Task: estimate the r²SCAN with spin–orbit coupling result for Y2Bi2O7 in Cm, no. 8.
Answer: SOC-induced valence-band spin splitting 5 meV, valence-band spin-splitting coefficient α 0.08 eV Å and conduction-band spin splitting 11 meV

Q: What does r²SCAN with spin–orbit coupling give for CsW3Br3Cl4 in P-31c, no. 163?
A: The SOC-induced valence-band spin splitting is 0.00 meV, the valence-band spin-splitting coefficient α is 0.00 eV Å, the conduction-band spin splitting is 0.00 meV and the conduction-band spin-splitting coefficient α is 0.00 eV Å.